LaScO₃–KNbO₃ heterointerface on a (001) NdScO₃ substrate
functional: a dielectric-dependent hybrid with spin–orbit coupling
hole barrier from the first layer into the second: -0.172 eV
calculated first layer's gap: 6.184 eV
calculated second layer's gap: 2.856 eV

ScCrV2O6 in P1
functional: HSE06
calculated band gap: 2.80 eV